{"compound": "BeB12H12", "space_group": "I4/mcm", "method": "r2SCAN", "bulk modulus B [GPa]": 8}
{"compound": "AgPa3O2N4", "space_group": "R-3m", "method": "r2SCAN", "bulk modulus B [GPa]": 190}
{"compound": "scandium(III) selenide", "space_group": "P21/m", "method": "PBEsol", "bulk modulus B [GPa]": 43}
{"compound": "PtSeS", "space_group": "P21/m", "method": "r²SCAN+rVV10", "bulk modulus B [GPa]": 46}
{"compound": "Hg3In2Se6", "space_group": "C2", "method": "r²SCAN+rVV10", "bulk modulus B [GPa]": 36}
{"compound": "anatase TiO2", "space_group": "I41/amd", "method": "GFN1-xTB (tight binding)", "bulk modulus B [GPa]": 126, "expt.": "bulk modulus = 183 GPa (anatase)"}
{"compound": "Na2UBr6", "space_group": "P-3m1", "method": "r²SCAN+U", "bulk modulus B [GPa]": 15}
{"compound": "Y5Ag", "space_group": "C2/m", "method": "r2SCAN", "bulk modulus B [GPa]": 43}